DyMoB₄ (Pbam)
functional: DFT (r2SCAN)
remark: 4f moments left out
magnetic moment: 0.00 μB/formula unit

Fe₃AlSn₂ (P6/mmm)
functional: WC
remark: other calculations of this phase find no net moment
total magnetic moment per formula unit: 4.93 μB

ZnS (zinc sulfide) (P6₃/mmc)
functional: DFT (r2SCAN)
total spin moment: 0.00 μB/formula unit

ZrTaN (P4/nmm)
functional: DFT-PBEsol
net magnetic moment: 0.00 μB per formula unit

Ba₂CaPd₉ (R-3m)
functional: DFT (r2SCAN)
magnetic moment: 0.56 μB/formula unit

PtSnS₂ (Pmn2₁)
functional: r2SCAN+rVV10
magnetic moment: 0.00 μB per formula unit

ZrOTe (P4/nmm)
functional: DFT (r2SCAN)
magnetic moment: 0.00 μB/formula unit

Cr2InAs3 (Immm)
functional: r2SCAN+rVV10
remark: the magnetic order is undecided
total spin moment: 6.21 μB per formula unit

PbZrO₄ (I4₁/a)
functional: r2SCAN+rVV10
magnetic moment per formula unit: 0.00 μB

KInTe₂ (I4/mcm)
functional: hybrid DFT (HSE06)
total spin moment: 0.00 μB per formula unit

Fe₁₃Co₂Rh₅ (I4/mmm)
functional: DFT (r2SCAN)
total moment μ_tot: 46.67 μB per formula unit

Y₅Pb₃ (P6₃/mcm)
functional: revPBE
net magnetic moment: 0.00 μB per formula unit

TiMn₂N (P4/nmm)
functional: r2SCAN+rVV10
net moment per formula unit: 0.25 μB

B2 CoFe (Pm-3m)
functional: DFT (LDA)
total magnetic moment: 4.58 μB per formula unit

Ti₂SnO₆ (P-31m)
functional: hybrid DFT (HSE06)
total spin moment: 0.00 μB per formula unit

LaSbOSe₂ (P2₁/m)
functional: hybrid DFT (HSE06)
total moment μ_tot: 0.00 μB per formula unit